monoclinic C8H7Co2O6P (space group Cc) was studied in r2SCAN+rVV10, where its elastic constant (C46) equals 0.2 GPa.
Within DFT (r2SCAN), the (011) surface of Mo2N (space group Pmmn) (ending in N (out of MoN) over Mo (out of MoN) and Mo) is found to have a tensile surface stress averaged over directions of 1.2 N/m.
trigonal In2VTe4 (space group P-3m1) (start: r²SCAN) was studied in spin-polarised G0W0@r2SCAN (with r2SCAN+U's spin-orbit coupling added), where its band gap by G0W0 from r2SCAN with spin-orbit coupling equals 0.52 eV, its splitting of the conduction edge between the spins by G0W0 from r2SCAN with spin-orbit coupling equals 0.00 eV and its margin from the conduction edge up to the lowest empty d level by G0W0 from r2SCAN with spin-orbit coupling equals 2.00 eV.
Within DFT (r2SCAN), SrPd3As2 (space group C2/m) is found to have a resistivity times mean free path along worst axis of 41.1 ×10⁻¹⁶ Ω m².
Within r2SCAN+rVV10, Sn on the Sb site in rhombohedral SbSeCl (space group R-3m) (1-in-8 replacement) (remark: doubtful: it includes the strain energy of another functional's geometry) is found to have a substitution energy of -0.26 eV.
Within r2SCAN with HSE06 band edges, Se on the As site in monoclinic GeAs2O4 (space group P21/c) (crystallographic site 4e at (0.38, 0.14, -0.0), synthesis conditions most favoring the defect) is found to have a formation energy with Fermi level at valence band top (charge +1) of 1.27 eV, a formation energy with Fermi level at valence band top (charge 0) of 3.25 eV, a formation energy with Fermi level at valence band top (charge -1) of 4.51 eV, a formation energy with Fermi level at valence band top (charge -2) of 6.72 eV and a formation energy with Fermi level at valence band top (charge -3) of 8.27 eV.
Within hybrid DFT (HSE06), Mn2CdGe (space group I4mm) (remark: doubtful: the cells may be in different spin or electronic states, so their differences needn't come from the stated change) is found to have a volume of 14.8 Å³ per atom.
monoclinic Zn2GeSiN4 (space group P21) was studied in DFT (r2SCAN), where its electronic permittivity equals 5.11, its ionic permittivity equals 4.57, its refractive index equals 2.26, its birefringence equals 0.026, its reflectance below the gap equals 0.150 and its electronic polarisability equals 11.9 Å³ per formula unit.
Within r2SCAN+SOC, tetragonal FrCuBr2 (space group P42/m) is found to have a valence spin splitting of 0.00 meV, a valence spin splitting coefficient α of 0.00 eV Å, a conduction spin splitting of 0.00 meV and a conduction spin splitting coefficient α of 0.00 eV Å.
Within DFT (r2SCAN), LaNiCu4 (space group P-6m2) is found to have a field gradient Vzz (La) of 11.2 ×10²¹ V/m², a field gradient's asymmetry (La) of 0.00, a quadrupole coupling size (La) of 56.0 MHz, a highest NQR line (La) of 12.0 MHz, a field gradient Vzz (Ni) of -0.73 ×10²¹ V/m² and a field gradient's asymmetry (Ni) of 0.00.
Within r2SCAN+rVV10, trigonal CaMg2SbAs (space group P3m1) (at 600 kelvin) is found to have a lattice thermal conductivity (a) of 2.3 W/(m K), a lattice thermal conductivity (b) of 2.3 W/(m K) and a lattice thermal conductivity (c) of 2.0 W/(m K).
Within DFT (r2SCAN), cubic HfZrMoCu (space group F-43m) is found to have an interband ε2 (0.5 eV) of 56, an interband ε2 (0.75 eV) of 71, an interband ε2 (1 eV) of 47, an interband ε2 (1.25 eV) of 45, an interband ε2 (1.5 eV) of 35 and an interband ε2 (2 eV) of 23.
tetragonal AgMg2GeSe4 (space group I-42m) was studied in r2SCAN+rVV10, where its states at the Fermi level equals 0.34 per eV per atom.
Within DFT-PBEsol, monoclinic Ba4CuAu2 (space group C2/m) (remark: doubtful: the cell and its end members may not have kept one structure) is found to have an energy of mixing from Ba4Au3 and Ba4Cu3 in the C2/m structure of -11.45 meV/atom.
Within DFT (r2SCAN), monoclinic MgPd6Au2 (space group C2/m) is found to have a unscreened plasma energy of free electrons of 3.75 eV, a least unscreened plasma energy over polarisations of 3.36 eV, a plasmonic quality −ε1/ε2 at 633 nm of 0.55, a sunlight absorbed by an opaque piece of 32 %, a daylight through a 10 nm film of 26 % and a width of hyperbolic range of 0.00 eV.
monoclinic Hg3(SO4)2(OH)2·H2O (space group C2/c) was studied in r2SCAN+rVV10, where its electron mass (along b) equals 0.40 m_e, its electron mass (at 19° from c) equals 0.58 m_e and its electron mass (at 19° from the normal to the bc plane) equals 0.63 m_e.
Within r2SCAN+rVV10, triclinic C12H15Br3 (space group P-1) is found to have a volume of 10.4 Å³ per atom.
Within DFT (r2SCAN), Cu4Te (space group P-3) is found to have a theoretical band gap of 0.00 eV.
Within hybrid DFT (HSE06), CdGdPtGe2 (space group F222) is found to have a density of states within about 0.4 eV of the Fermi level of 0.193 states/eV per atom, a spin polarisation near the Fermi level of -4.05 % and a largest spin moment on one atom of 7.144 μB.
Within r2SCAN+D3(BJ)-ATM, tetragonal HfPt2Au (space group I4/mmm) is found to have a formation energy of -0.92 eV per atom.
orthorhombic Li2Tl (space group Cmcm) was studied in r2SCAN+rVV10, where its work of adhesion to Cu(111) by r2SCAN+rVV10 equals 1.68 J/m², its energy of the interface with Cu(111) by r2SCAN+rVV10 equals 0.87 J/m² and its wetting ratio with Cu(111) by r2SCAN+rVV10 equals 0.452.
Within r2SCAN with HSE06 band edges, As on the P site in tetragonal Al2AsP (space group P-4m2) (at the allowed chemical potentials that minimize its formation energy) is found to have a formation energy with Fermi level in mid gap of 0.01 eV.
tetragonal KCo2Se2 (space group I4/mmm) was studied in DFT (r2SCAN), where its elastic constant (C11) equals 96.5 GPa, its elastic constant (C12) equals 24.3 GPa, its elastic constant (C13) equals 20.0 GPa, its elastic constant (C33) equals 62.4 GPa, its elastic constant (C44) equals 18.8 GPa and its elastic constant (C66) equals 27.3 GPa.
Co2Rh4GaAl (space group P4/mmm) was studied in DFT (r2SCAN), where its magnetisation equals 0.67 T and its spin polarisation at Fermi level equals -49 %.